Simulation summary

Formula  Symmetry  Method  Result
β′-TiCu₄  -  DFT-PBEsol  unit-cell volume (Z = 2) 121.8 Å³
FeAlCrO₄  C2/c, no. 15  r2SCAN+U  unit-cell volume 282.8 Å³; number of atoms in the cell 28
Hf₂S₃Se  C2/m, no. 12  r2SCAN+D3(BJ)  unit-cell volume 564.6 Å³; number of formula units Z 4; volume per atom 23.52 Å³
SnHfGeSiO₈  Imm2, no. 44  MACE-MPA-0 (machine-learned potential)  unit-cell volume 256.1 Å³; number of atoms in the cell 24; volume per atom 10.67 Å³
Li₂PbTeO₆  R3, no. 146  r2SCAN+rVV10  unit-cell volume (hexagonal axes, Z = 3) 323.7 Å³
TlBiTe2  R3m  DFT-PBEsol  unit-cell volume (hexagonal axes) 411.3 Å³; number of atoms in the cell 12
ordered Sn₀.₈Ge₀.₁Si₀.₁  I4̄, no. 82  DFT-r2SCAN  unit-cell volume (20 atoms) 644.4 Å³; volume per atom 32.22 Å³
Ca₂NBr  R3̄m, no. 166  PBE+D3(BJ)  unit-cell volume (hexagonal axes, Z = 3) 239.6 Å³; volume per atom 19.97 Å³
Y₂SnTe₄  C2/m, no. 12  DFT-r2SCAN  unit-cell volume (Z = 2) 502.0 Å³
Sc₇V₈MoO₃₂  C2, no. 5  DFT-r2SCAN  unit-cell volume (Z = 2) 1000 Å³
MgMnScO₄  P4₁22, no. 91  r2SCAN+U  unit-cell volume 318.9 Å³; number of formula units Z 4
HfZrCo₂Ni₂Si₄  C2/m, no. 12  DFT-PBEsol  unit-cell volume 265.2 Å³; number of formula units Z 2; volume per atom 13.26 Å³